Calculated properties

Q: What does r²SCAN give for YAgS₂ (P3m1)?
A: The hole mass (in the ab plane) is 1.9 m_e and the hole mass (along c) is 0.63 m_e.

Task: estimate the r²SCAN result for Ti₂RuO (Cmcm).
Answer: volume 12.8 Å³ per atom

Q: What does r2SCAN+rVV10 with HSE06 band edges give for Na incorporated on the Sb sublattice in orthorhombic Sb₂Se₃ (Pnma) (site 4c at 0.03 0.25 0.17) (remark: further charges may be stable)?
A: The transition level above valence band (0/-2) is 0.35 eV and the transition level below conduction band (0/-2) is 1.06 eV.

Q: What does r²SCAN give for BaSe₂ (C2/c)?
A: The band gap's slope at 300 K (by vibrations at a fixed lattice) is -0.90 meV/K, the band gap's zero point shift (by vibrations at a fixed lattice) is -139 meV and the band gap's shift at 300 K (by vibrations at a fixed lattice) is -332 meV.